According to DFT-r2SCAN, substitutional La on the Si site in amorphous Si33.33O66.67 (averaged across sites, EF - E_VBM = 0 eV, reservoirs: dhcp La metal and elemental Si) (remark: the same calculation in HSE06 failed its lab check; a learned potential made the glass) has a formation energy in charge state 0 of 2.63 eV and a formation energy in charge state -1 of 4.40 eV. According to DFT-HSE06, an O vacancy in amorphous W25O75 (site mean, εF = ε_VBM, chemical potential taken from the total energy of the O2 molecule) (remark: this method failed its lab check; a learned potential made the glass) has a formation energy in charge state +2 of -3.52 eV.